First-principles data

## In2Mo3O12 (Pbcn)
PBE0 results
volume of the unit cell: 1279 Å³
number of formula units Z: 4
volume per atom: 18.81 Å³

## TaSTe (R3m)
r2SCAN+rVV10 results
unit-cell volume (hexagonal axes, Z = 3): 209.1 Å³

## C4H18N2O9P2 (P-1)
r2SCAN+rVV10 results
unit cell volume: 577.5 Å³
number of atoms in the cell: 70

## InGa4AsSb4 (Cm)
PET-MAD-S 1.6 (machine-learned potential) results
conventional cell volume: 574.2 Å³
number of atoms in the cell: 20

## MgTi3N4 (Pm-3m)
PBEsol results
conventional cell volume (8 atoms): 74.64 Å³
volume per atom: 9.330 Å³

## D022 VPt3 (I4/mmm)
BEEF-vdW results
unit cell volume: 121.3 Å³
number of atoms in the cell: 8
volume per atom: 15.16 Å³

## Sr2La2CoFeO8 (Amm2)
HSE06 results
unit cell volume: 363.4 Å³
number of atoms in the cell: 28

## K3AuO (Pm-3m)
LAK results
volume of the conventional unit cell (Z = 1): 144.3 Å³